Computed values

Ti₄AuInN₂ [P6̄m2] by r²SCAN → 450 nm reflectance 51 %, 550 nm reflectance 51 %, 633 nm reflectance 53 %, 650 nm reflectance 54 %
Ti5Mo3C2N2 [C2], +2.25% shear strain between [100] and [010] by r²SCAN → electronic density of states near the Fermi level (within about 0.4 eV) 0.580 states/eV per atom, energy relative to the unstrained structure 1.310 meV/atom, shear component of the stress tensor 1.890 GPa
PdAg₇ [Fm3̄m] by r²SCAN+rVV10 → atomic volume 17 Å3/atom
CuGaSe₂(110) (I4̄2d)/SiGe(110) (F4̄3m) by r²SCAN+rVV10 → work of separation (WoS) 1.83 J/m², shortest film–substrate distance 2.31 Å, interface dipole barrier -0.316 eV
Cu₆CoO₈ [Fm3̄m] by r²SCAN+U → DOS at the Fermi level 0.23 per eV per atom
HgO [P3₂21] by r²SCAN+rVV10 → mean vibrational wavenumber of the Hg sublattice 90 cm-1, mean vibrational wavenumber of the O sublattice 380 cm-1
Zr₃NiPt₂Zn₂Al [Amm2] by r²SCAN → atomic volume 17 Å3/atom
Pd [Im3̄m] by HSE06 → electronic density of states near the Fermi level (within about 0.4 eV) 0.911 states/eV per atom
Ba₂PtSe [R3̄m] by r²SCAN+rVV10 → specific heat at constant volume at 298 K 0.179 J/g·K
AgMgCrCl₆ [P3̄1c] by HSE06 → highest Cr on-site moment magnitude within atom-centered spheres 2.78 Bohr magnetons
Ti₃NbAl₄ [C2] by MACE-MPA-0 (machine-learned potential) → E_form -0.3 eV atom⁻¹
Y₂HfFe₉ [R3̄m] by r²SCAN → local magnetic moment on Y -0.48 Bohr magnetons, local magnetic moment on Hf -0.64 Bohr magnetons
KTlSO₄ [P2₁/m] by HSE06 → theoretical smallest direct band-gap energy Eg,dir 5.89 eV, theoretical Eg^SOC 5.60 eV, theoretical spin-orbit-corrected direct band-gap energy 5.60 eV
La₂YSe₃ [Fddd] by r²SCAN+rVV10 → Bader partial charge averaged over La sites 1.48 e, Bader partial charge averaged over Y sites 1.76 e, Bader partial charge averaged over Se sites -1.57 e
Cs₂YbCl₄ [I4/mmm] by r²SCAN with spin–orbit coupling (remark: The undoped crystal's own electrons and holes change the coefficient by 10 μV/K or more up to 10¹⁹ per cm³ at 300 K, up to 10²¹ at 600 K and up to 10²¹ at 900 K, and the second set's often at heavier doping and lower temperature too. Those values, of which some even have their sign reversed, hang on the gap, and on giving electrons and holes the same relaxation time. r2SCAN usually makes a gap too narrow; The holes are so heavy that they may hop rather than move in bands, which the calculation assumes) → intrinsic Seebeck coefficient along the a axis at 300 K -457 uV/K, intrinsic Seebeck coefficient along the a axis at 600 K -235 uV/K, intrinsic Seebeck coefficient along the a axis at 900 K -203 uV/K, Seebeck coefficient Sc of the undoped material at 600 K -230 uV/K, Seebeck coefficient Sc of the undoped material at 900 K -167 uV/K
InF₃(011̄2) (R3̄c) contacted by RhTe(101̄0) (P6₃/mmc) by r²SCAN+rVV10 with HSE06 band edges (remark: this method failed a lab check: a barrier's change between two metals on one substrate) → φBn 1.02 eV, φBp 5.41 eV
Pt₂Sn [Pnma] by HSE06 → theoretical energy band gap 0.0 eV
WSi₂(001) (I4/mmm)/Ir₂Si(001) (Pnma) by r²SCAN+rVV10 → work of separation (WoS) 4.12 J/m², shortest film–substrate distance 2.30 Å, ΔΦ (film relative to the substrate) -0.51 eV
C₁₀H₁₀N₁₂O₂Zn [P2₁/c] by r²SCAN+rVV10 → distance to the convex hull 248 meV/atom, crystal binding energy relative to isolated atoms 4.81 eV atom⁻¹, density 1.93 g/cm³
Sc₄AuCBi [Cmcm] by r²SCAN → number of 3d electrons per scandium atom in filled states 1.8, occupied Sc 3d band center relative to the Fermi level -2.14 eV, number of 5d electrons per gold atom in filled states 9.6, occupied Au 5d band center relative to the Fermi level -4.79 eV, number of 2p electrons per carbon atom in filled states 3.5, occupied C 2p band center relative to the Fermi level -2.65 eV
Dy(IO3)3 [P21/c], Mg on Dy's site by r²SCAN with HSE06 band edges (remark: further charges may be stable) → number of unpaired non-4f electrons (q = 0) 1, number of unpaired non-4f electrons (q = -1) 0.00
MnCo₄Ga₅ [P4/mmm] by r²SCAN → elastic tensor component C11 208 GPa, elastic tensor component C12 126 GPa, elastic tensor component C13 124 GPa, elastic tensor component C33 218 GPa, elastic tensor component C44 107 GPa, elastic tensor component C66 114 GPa
Sc7Rh3 [P63mc] by r²SCAN → magnetization M 0.0 μB per atom
bilayer CuCl(OH) by r²SCAN+rVV10 → reversible work of separation per unit interface area 0.407 J/m², interlayer sliding stiffness 15.3 GPa/nm, spacing between the closest atomic planes of the two layers 1.934 Å
RbBiIn₂Br₆ [R3] by r²SCAN+rVV10 → average Bader volume of Rb 28.8 Å^3, average Bader volume of Bi 22.6 Å^3, average Bader volume of In 35.2 Å^3, average Bader volume of Br 40.6 Å^3
Sc₄MgZn₃ [P4/mmm] by r²SCAN → bandwidth of hyperbolic dispersion 0.00 eV, mean ε2 over 800–2500 nm (interband only, no Drude term) 26
CuZn₂AlS₄ [I4̄2m], conduction electrons by HSE06 with spin–orbit coupling → peak τ-scaled power factor σS²/τ at 300 K 1.9 ×10¹⁰ W/(m K² s), peak τ-scaled power factor σS²/τ at 600 K 6.9 ×10¹⁰ W/(m K² s), peak τ-scaled power factor σS²/τ at 900 K 19 ×10¹⁰ W/(m K² s)
V₂Ru₃Zn [P4/mmm] by r²SCAN → average Bader volume of V 8.9 Å^3, average Bader volume of Ru 17.0 Å^3, average Bader volume of Zn 11.3 Å^3
CaIrO3-type MgSiO₃ by r²SCAN → magnetization M 0.0 μB per atom
ScNi₄Zn [F4̄3m] by r²SCAN → electron-phonon resistivity at 300 K 14 uOhm cm
Ag₆ZnGa₈ [R3̄] by r²SCAN → number of 4p electrons per gallium atom in filled states 2.2, occupied Ga 4p band center relative to the Fermi level -4.01 eV
Mg₂ZnBN₃ [P6₃/mmc], at T = 600 K by r²SCAN → upper cut-off frequency enclosing 50% of the integrated spectral thermal conductivity κ(ω) for 100 nm grains 166 cm-1, upper cut-off frequency enclosing 90% of the integrated spectral thermal conductivity κ(ω) for 100 nm grains 299 cm-1